{"formula": "Sn4N5", "sg": "C2/m", "xc": "MACE-MPA-0 (machine-learned potential)", "remark": "without LO-TO splitting", "highest zone-center phonon [cm-1]": 630}
{"formula": "monoclinic CoRuS4 (cobalt ruthenium sulfide)", "sg": "P21/c", "xc": "r²SCAN", "magnetisation [T]": 0.13, "spin polarisation at Fermi level [%]": 100}
{"formula": "tetragonal TiCu2Si (titanium copper silicide)", "sg": "P4/mmm", "xc": "GGA-PBEsol", "formation energy [eV/atom]": -0.34}
{"formula": "tetragonal KTl2VSe4 (potassium thallium vanadium selenide)", "sg": "I-42m", "xc": "r²SCAN", "r2SCAN gap without the coupling [eV]": 1.65}
{"formula": "tetragonal Rh-Pd-Zn compound Rh2PdZn3", "sg": "P4/mmm", "case": "at 4 GPa", "xc": "PET-OMAD-S (machine-learned potential)", "volume [Å³/atom]": 13.0}
{"formula": "trigonal Zr2VC3 (zirconium vanadium carbide)", "sg": "P-3m1", "case": "on the lattice of Ta2VC3", "xc": "r²SCAN", "resistivity at 300 K [μΩ cm]": 35.2}
{"formula": "A-site-ordered perovskite Mn4Cu3DyO12", "xc": "r²SCAN+U", "site moments without 4f moments (Cu) [μB]": -0.67, "site moments without 4f moments (Mn) [μB]": 2.87, "site moments without 4f moments (O) [μB]": -0.09}
{"formula": "tetragonal Cu-Ag-Au compound Cu2AgAu3", "sg": "P4/mmm", "xc": "r²SCAN", "states at the Fermi level per eV per atom of its element (Cu 3d)": 0.094, "states at the Fermi level per eV per atom of its element (Ag 4d)": 0.038, "states at the Fermi level per eV per atom of its element (Au 5d)": 0.087}
{"formula": "monoclinic CH6LiN5O5", "sg": "P21/c", "xc": "r²SCAN+rVV10", "electrons per atom (filled shells, H 1s)": 0.4, "band centre from the valence band top (filled shells, H 1s) [eV]": -5.88}
{"formula": "La3CoAl", "sg": "C2/m", "xc": "r²SCAN", "reflectance (450 nm) [%]": 58, "reflectance (550 nm) [%]": 58, "reflectance (633 nm) [%]": 57, "reflectance (650 nm) [%]": 57}
{"formula": "triclinic AgBe3AlTe5 (silver beryllium aluminum telluride)", "sg": "P1", "case": "bands: hse06, direction: fastest, kelvin: 300, field: 100, length: 50", "xc": "ensemble Monte Carlo (on r²SCAN's valleys corrected by HSE06)", "electron mobility along the field by Monte Carlo [cm²/(V s)]": 210}
{"formula": "wolframite-type MoMgO4", "case": "substitutional Li on the Mg site", "xc": "HSE", "transition level above valence band (+1/0) [eV]": 0.73, "transition level below conduction band (+1/0) [eV]": 3.22, "transition level above valence band (0/-1) [eV]": 0.91, "transition level below conduction band (0/-1) [eV]": 3.04}
{"formula": "tetragonal BiAgSTe", "sg": "P4/nmm", "case": "(100) surface, 7.0 Å film", "xc": "GGA-PBEsol", "surface energy [J/m2]": 0.34}
{"formula": "monoclinic Na2PtBr6 (sodium platinum bromide)", "sg": "P21/c", "xc": "r²SCAN+rVV10", "formation energy [eV/atom]": -1.01, "measured": "Na2PtBr6 (phase not stated): formation enthalpy -221.8 kcal/mol (298 K)"}
{"formula": "trigonal K3TmOs2O9 (potassium thulium osmium oxide)", "sg": "P-3m1", "xc": "r²SCAN", "remark": "4f levels left out", "states at Fermi level with spin-orbit coupling [per eV per atom]": 0.24}
{"formula": "hexagonal CaMo13P9 (calcium molybdenum phosphide)", "sg": "P-6m2", "xc": "r²SCAN", "absorption of a small sphere in water (400 to 700 nm) [μm²/μm³]": 12, "absorption of a small sphere in water (700 to 1350 nm) [μm²/μm³]": 4.3}
{"formula": "orthorhombic BaCr2O4 (barium chromium oxide)", "sg": "Pmmn", "xc": "r²SCAN+U", "magnetic moment [μB/atom]": 0.00}
{"formula": "monoclinic InAgTeSe", "sg": "Cc", "case": "substitutional Sr on the Ag site, in the growth that favours it most", "xc": "r²SCAN+rVV10 with HSE06 band edges", "formation energy with Fermi level at valence band top (charge +1) [eV]": 1.03, "formation energy with Fermi level at valence band top (charge 0) [eV]": 1.94, "formation energy with Fermi level at valence band top (charge -1) [eV]": 3.55}
{"formula": "cubic Fr2HgF6 (francium mercury fluoride)", "sg": "Fm-3m", "case": "neutral F vacancy, 36-atom cell, from the pure elements", "xc": "r²SCAN", "formation energy [eV]": 0.56}
{"formula": "monoclinic SnO2 (tin oxide)", "sg": "C2/m", "xc": "SCAN", "computed band gap [eV]": 1.91, "measured": "SnO2 (tetragonal, P42/mnm): band gap 3.6 eV"}
{"formula": "aluminum(111) (Fm-3m)/indium(101) (I4/mmm) interface", "xc": "r²SCAN+rVV10", "work of separation [J/m²]": 1.25, "shortest distance across [Å]": 2.81, "contact potential [eV]": 0.240}
{"formula": "Pd4P", "sg": "Cmmm", "case": "(131) surface", "xc": "r²SCAN", "work function [eV]": 5.00}
{"formula": "tetragonal Ni-Cu-Zn compound Ni2CuZn4", "sg": "I4/mmm", "xc": "r²SCAN", "permittivity at 633 nm (ε1)": -4.6, "permittivity at 633 nm (ε2)": 15}
{"formula": "monoclinic Ca3AsP", "sg": "P21/c", "xc": "HSE06 + spin-orbit coupling", "undoped Seebeck coefficient (best conducting, 900 K) [μV/K]": 670, "undoped Seebeck coefficient (third, 900 K) [μV/K]": -641}
{"formula": "orthorhombic CdAsP", "sg": "I212121", "xc": "HSE06 + spin-orbit coupling", "undoped Seebeck coefficient with scattering by density of states (600 K) [μV/K]": -856, "undoped Seebeck coefficient with scattering by density of states (900 K) [μV/K]": -592}
{"formula": "Cs2LiAlBr6", "sg": "Fm-3m", "xc": "r²SCAN+rVV10", "formation energy [eV/atom]": -1.71}
{"formula": "tetragonal Y-Pt-Al compound Y2PtAl8", "sg": "P4/mmm", "xc": "r²SCAN", "shear modulus [GPa]": 69.4, "Young's modulus [GPa]": 167, "Poisson ratio": 0.20, "density [g/cm³]": 4.78, "hydrostatic bulk modulus [GPa]": 93.6, "universal anisotropy index": 0.08}
{"formula": "orthorhombic Mg-Al-Sn compound Mg3AlSn2", "sg": "Cmmm", "xc": "r²SCAN", "states at the Fermi level [per eV per atom]": 0.36}
{"formula": "copper(111) on a fluorite-structured barium fluoride (111) substrate", "xc": "r²SCAN+rVV10 with HSE06 band edges", "electron barrier [eV]": 3.77}
{"formula": "monoclinic RhGeTe", "sg": "P21", "xc": "r²SCAN", "energy above hull [meV/atom]": 105, "cohesive energy [eV/atom]": 4.28, "density [g/cm³]": 8.33, "formation energy with spin-orbit coupling [eV/atom]": -0.409}
{"formula": "orthorhombic Sr-Mg-Cu-Zn compound SrMgCuZn2", "sg": "Imm2", "xc": "r²SCAN", "quadrupole coupling size (Mg) [MHz]": 1.80, "highest NQR line (Mg) [MHz]": 0.513, "field gradient Vzz (Cu) [×10²¹ V/m²]": 2.65, "field gradient's asymmetry (Cu)": 0.59, "quadrupole coupling size (Cu) [MHz]": 14.1, "highest NQR line (Cu) [MHz]": 7.46}
{"formula": "triclinic C10H9N3O3", "sg": "P-1", "xc": "r²SCAN+rVV10", "nearest neighbours (H–O) [Å]": 0.99, "nearest neighbours (C–H) [Å]": 1.08, "nearest neighbours (C–O) [Å]": 1.24, "nearest neighbours (N–N) [Å]": 1.30, "nearest neighbours (C–N) [Å]": 1.36, "nearest neighbours (C–C) [Å]": 1.37}